Within DFT (r2SCAN), NaBi(SeO4)2 (C2/m) is found to have an elastic constant (C44) of 29.4 GPa, an elastic constant (C55) of 22.0 GPa, an elastic constant (C66) of 10.2 GPa, an elastic constant (C15) of 2.6 GPa, an elastic constant (C25) of 5.4 GPa and an elastic constant (C35) of 4.5 GPa. Mg2FeO3(OH)2 (P63/mmc) was studied in r2SCAN+rVV10, where its volume equals 9.1 Å³/atom. Within r2SCAN+rVV10, BaCaGeS4 (P21/m) (remark: elastically unstable) is found to have a density of 3.57 g/cm³. AgAs (P212121) was studied in DFT (r2SCAN), where its states at the Fermi level per eV per atom of its element (Ag 4d) equals 0.017, its states at the Fermi level per eV per atom of its element (As 4s) equals 0.007 and its states at the Fermi level per eV per atom of its element (As 4p) equals 0.084. Ca2TeF2 (P-3m1) was studied in DFT-PBEsol, where its bulk modulus equals 53 GPa. Within DFT (r2SCAN), Ca2Rh3As (R-3m) is found to have a width of hyperbolic range of 0.00 eV and a mean interband ε2 from 800 to 2500 nm of 39. CuAlO2(10-10) [P63/mmc] with an Au(111) [Fm-3m] overlayer, fit 3 was studied in r2SCAN+rVV10 (remark: this method failed a lab check: work of separation), where its work of separation equals 0.817 J/m². Within DFT-PBEsol, CdZrF6 (P-31c) is found to have an electron effective mass of 0.66 m_e. Within DFT (r2SCAN), Ca2Fe3RuSi4 (P1) is found to have a largest atomic moment of 2.43 μB, a magnetisation of 0.00 T and a size of the spin polarisation at Fermi level of 0.00 %. Within DD-RSH-CAM, a silicon antisite on the sulfur site (Si_S) in olivine-type Mg2SiS4 (Pnma) (8d: 0.17, 0.52, 0.25) (remark: further charges may be stable) is found to have a transition level above valence band (+4/+2) of 1.09 eV, a transition level below conduction band (+4/+2) of 3.70 eV, a transition level above valence band (+2/+1) of 2.03 eV, a transition level below conduction band (+2/+1) of 2.76 eV, a transition level above valence band (+1/0) of 2.44 eV and a transition level below conduction band (+1/0) of 2.35 eV. Within r2SCAN+U, ZrV3O9 (Cc) is found to have a Curie temperature of 4.6 K, a mean field temperature of 7.9 K, a Curie Weiss temperature of 7.9 K, a magnon bandwidth of 7.7 meV, a spin wave stiffness of 15 meV Å² and an exchange stiffness of 0.03 pJ/m. Within DFT (r2SCAN), La2Co17 (R-3m) is found to have a density of 8.49 g/cm³, a cohesive energy of 4.63 eV/atom and a states at Fermi level of 0.95 per eV per atom. Na2PdH2 (I4/mmm) was studied in DFT (r2SCAN), where its formation energy equals -0.32 eV/atom. Ta3N5(001) [Cmcm] on ScAlN2(100) [Pmc21] [wurtzite (11-20)] was studied in r2SCAN+rVV10 with HSE06 band edges, where its valence offset (film less substrate) equals -0.46 eV and its conduction offset (film less substrate) equals -2.44 eV. Within r2SCAN + SOC, Mg6Bi2PN (Fm-3m) (remark: The undoped crystal's own electrons and holes change the coefficient by 10 μV/K or more up to 10¹⁸ per cm³ at 600 K and up to 10¹⁹ at 900 K, and the second set's often at heavier doping and lower temperature too. Those values hang on the gap, and on giving electrons and holes the same relaxation time. r2SCAN usually makes a gap too narrow. HSE06 gives these bands a gap of 0.61 eV) is found to have a undoped conductivity over relaxation time (300 K) of 1.9e-05 ×10¹⁸ per Ω m s, a undoped conductivity over relaxation time (600 K) of 0.016 ×10¹⁸ per Ω m s and a undoped conductivity over relaxation time (900 K) of 0.21 ×10¹⁸ per Ω m s. Within r2SCAN+rVV10, GaAs(111)B [F-43m] with a Fe(111) [Im-3m] overlayer, fit 3 (remark: this method failed a lab check: work of separation) is found to have a work of separation of 3.22 J/m².